{"formula": "orthorhombic Li2Mg2(SO4)3", "sg": "No. 60", "case": "Mg-on-Li antisite (Mg_Li), under the most favorable growth conditions for the defect", "xc": "r2SCAN with HSE06 band edges", "formation energy with Fermi level at valence band top (charge +1) [eV]": -2.48, "formation energy with Fermi level at valence band top (charge 0) [eV]": 3.64, "formation energy with Fermi level at valence band top (charge -1) [eV]": 7.95}
{"formula": "monoclinic Au2Sn3", "sg": "No. 12", "xc": "DFT-r2SCAN", "mean Bader basin volume (Au) [Å³]": 26.5, "mean Bader basin volume (Sn) [Å³]": 24.2}
{"formula": "Co4Al3Ge", "sg": "Im-3m", "case": "double counting: fixed, kelvin: 600", "xc": "r2SCAN+DMFT at 600 K with a fixed double counting", "magnetic ions' share of the states at the poorer edge of the gap by DMFT, taken as 0 if there is no gap or a wide band sets it [%]": 0.00}
{"formula": "monoclinic NaCr(CO3)(SO4)", "sg": "No. 4", "xc": "r2SCAN+U", "formation energy [eV/atom]": -1.8}